Calculated properties

Compound; Symmetry; Functional; Result
tetragonal Fe8Si; I4/mmm; r²SCAN; "distance to the convex hull 80 meV atom⁻¹; E_coh per atom 4.70 eV/atom; Fermi-level density of states 0.58 per eV per atom; bare Sommerfeld coefficient 12.42 mJ/(mol K²); volumetric mass density 7.47 g/cm3"
Ti2NbZnC; P4/mmm; r²SCAN; "distance to the convex hull 102 meV atom⁻¹; E_coh per atom 5.42 eV/atom; Fermi-level density of states 0.48 per eV per atom; bare Sommerfeld coefficient 5.70 mJ/(mol K²); volumetric mass density 6.01 g/cm3"
half-Heusler NbIrGe; -; PET-OMAD-S (machine-learned potential); "lowest zone-centre optic mode frequency (negative when imaginary) 191.3 cm^-1; αV/3 (300 K) 5.593 ppm/°C; Grüneisen parameter at 300 K 1.500; Cp(300 K) 70.86 J/(mol K); standard entropy at 298.15 K 96.90 J/(mol K)"
cubic Mn3As7; Im-3m; r²SCAN; "distance to the convex hull 282 meV atom⁻¹; E_coh per atom 2.96 eV/atom; Fermi-level density of states 0.46 per eV per atom; bare Sommerfeld coefficient 10.9 mJ/(mol K²); volumetric mass density 7.18 g/cm3"
CeBiPuO2; I4mm; r²SCAN; "distance to the convex hull 0.0 meV atom⁻¹; E_coh per atom 5.77 eV/atom; Fermi-level density of states 0.89 per eV per atom; bare Sommerfeld coefficient 10.50 mJ/(mol K²); volumetric mass density 9.74 g/cm3; ΔHf (incl. SOC) -2.740 eV/atom"
tetragonal ordered Mg0.2Zn0.8Au; P4/mmm; r²SCAN; "distance to the convex hull 10 meV atom⁻¹; E_coh per atom 2.77 eV/atom; Fermi-level density of states 0.23 per eV per atom; bare Sommerfeld coefficient 1.06 mJ/(mol K²); volumetric mass density 13.2 g/cm3; ΔHf (incl. SOC) -0.307 eV/atom"
monoclinic Sc3MgO; Cm; r²SCAN; "distance to the convex hull 98 meV atom⁻¹; E_coh per atom 4.55 eV/atom; Fermi-level density of states 0.63 per eV per atom; bare Sommerfeld coefficient 7.40 mJ/(mol K²); volumetric mass density 2.91 g/cm3"
Mg4Ga2Al; P-1; r²SCAN; "distance to the convex hull 82 meV atom⁻¹; E_coh per atom 2.35 eV/atom; Fermi-level density of states 0.35 per eV per atom; bare Sommerfeld coefficient 5.81 mJ/(mol K²); volumetric mass density 3.15 g/cm3"